First-principles data

Q: What does r2SCAN give for YMn4Ga8 intermetallic (I4/mmm)?
A: The G-modulus is 45.2 GPa, the Young's modulus of elasticity is 114 GPa, the Poisson's ratio is 0.26, the ρ is 6.95 g cm⁻³, the B is 76.8 GPa and the universal anisotropy index A^U is 0.08.

Task: estimate the r2SCAN+rVV10 result for orthorhombic KBiTc$_2$O$_6$ (Pmn2$_1$).
Answer: calculated E$_g$ 1.17 eV